| Crystal | Symmetry | System | Method | Remark | r2SCAN NH3(g) dissociative chemisorption barrier [eV] |
|---|---|---|---|---|---|
| Sc4SbS2 | Cmcm | (130) face | r2SCAN meta-GGA | on (130), with the saddle 0.50 eV below the gas | 0.00 |